formula & space group & case & functional & remark & result \\
\hline
monoclinic TiCsP$_2$O$_7$ & #14 & - & r²SCAN+U & - & m$_e$* (DOS) 4.8 m0; conduction-band effective DOS at 300 K 2.6e+20 per cm³; CB1–CB2 separation within the CBM spin channel 0.00 eV; absolute energy difference between the majority- and minority-spin conduction band edges 0.66 eV; effective mass of holes 21 m0; effective hole mass for density of states calculations 13 m0 \\
orthorhombic Ga$_8$Ni$_3$Ba$_3$ & #71 & - & r2SCAN & - & D(E$_F$) 0.34 per eV per atom \\
Zr2Ni2Ge & P4/mbm & - & r2SCAN & - & occupation n_4d per Zr atom 3.1; band center ε_4d − E$_F$ of occupied Zr states -2.63 eV; occupation n_3d per Ni atom 8.8; band center ε_3d − E$_F$ of occupied Ni states -2.40 eV; occupation n_4s per Ge atom 1.4; band center ε_4s − E$_F$ of occupied Ge states -9.25 eV \\
monoclinic C$_{12}$H$_{10}$CdCl$_2$N$_2$O$_6$ & #14 & - & r²SCAN+rVV10 & - & nitrogen electric field gradient (V$_{zz}$) -7.40 ×10²¹ V/m²; N-site field-gradient asymmetry parameter 0.22; magnitude of e²qQ/h at the N site 3.66 MHz; N NQR frequency ν$_{NQR}$ (highest line) 2.94 MHz; cadmium electric field gradient (V$_{zz}$) 4.14 ×10²¹ V/m²; Cd-site field-gradient asymmetry parameter 0.57 \\
hexagonal Zn$_4$PtIrSi$_2$ & #187 & - & r2SCAN & - & rigidity modulus 61.5 GPa; Young modulus 163 GPa; Poisson's ratio 0.33; density ρ 9.87 g/cm³; bulk modulus 156 GPa; A$_U$ 0.98 \\
monoclinic URb$_2$I$_2$Br$_4$ & #12 & - & r²SCAN+U & - & theoretical E$_g$ (direct) 1.66 eV; theoretical fundamental gap including spin–orbit effects 1.55 eV \\
rhombohedral UY$_6$O$_{12}$ & #148 & electrons & r²SCAN + spin-orbit coupling & The electrons are so heavy that they may hop rather than move in bands, which the calculation assumes & maximum PF/τ at 300 K 0.42 ×10¹⁰ W/(m K² s); maximum PF/τ at 600 K 0.22 ×10¹⁰ W/(m K² s); maximum PF/τ at 900 K 0.15 ×10¹⁰ W/(m K² s) \\
antifluorite Mg$_2$Ge & #225 & gallium replacing germanium (Ga$_{\mathrm{Ge}}$), at the chemical potential limit most favorable to the defect & r²SCAN with HSE06 band edges & - & defect formation energy at the valence band maximum (q = 0) 0.53 eV; defect formation energy at the valence band maximum (q = -1) 0.55 eV \\